Formula, Symmetry, Theory, Remark, Result
Al2AsIn6P6Sb, "Cm, monoclinic", BLYP+D3(BJ), -, unit cell volume 830.4 Å³; number of formula units Z 2
FeNi6Pd, "P4/mmm, tetragonal", hybrid DFT (HSE06), doubtful, unit cell volume (Z = 1) 93.84 Å³; volume per atom 11.73 Å³
WP2, Pa-3, PET-OMAD-S (machine-learned potential), -, unit cell volume 202.4 Å³; number of formula units Z 4
AsC2Mo6P, "Amm2, orthorhombic", r2SCAN+D3(BJ)-ATM, -, unit cell volume (20 atoms) 261.9 Å³
InPd8, "I4/mmm, tetragonal", PET-OMat-S (machine-learned potential), -, unit-cell volume 284.4 Å³; number of atoms in the cell 18
Ba3Cu2Se4Sr, "P-1, triclinic", DFT (r2SCAN), -, unit-cell volume 2442 Å³; number of atoms in the cell 80; volume per atom 30.52 Å³
Mn4Co3Ni, P4/mmm, HISS, doubtful, unit cell volume 116.6 Å³; number of atoms in the cell 8
Na2CN2, C2/m, DFT (r2SCAN), -, conventional cell volume (10 atoms) 127.8 Å³
Ta5N6, P63/mcm, DFT (r2SCAN), -, cell volume V 242.7 Å³; number of atoms in the cell 22; volume per atom 11.03 Å³
Ca4NiPt, C2/c, DFT (r2SCAN), -, volume of the conventional unit cell 648.2 Å³; number of formula units Z 4; volume per atom 27.01 Å³
La3SbTe2, "Immm, orthorhombic", DFT (r2SCAN), -, unit cell volume 415.3 Å³; number of formula units Z 2
Cl8Fe3Li, "C2/m, monoclinic", r2SCAN+U+rVV10, -, unit cell volume 511.2 Å³; number of atoms in the cell 24
Ag2Rh5, "I4/mmm, tetragonal", DFT (PBEsol), -, cell volume 201.1 Å³; number of atoms in the cell 14
A15 Nb3Pb, -, PET-MAD-S 1.6 (machine-learned potential), -, unit cell volume 154.1 Å³; number of formula units Z 2
Al6CuNiRh4, "C2/m, monoclinic", SOGGA11, -, conventional cell volume (24 atoms) 323.0 Å³; volume per atom 13.46 Å³
LiPb2SbTe4, "P2/m, monoclinic", r2SCAN+rVV10, -, unit cell volume 247.4 Å³; number of atoms in the cell 8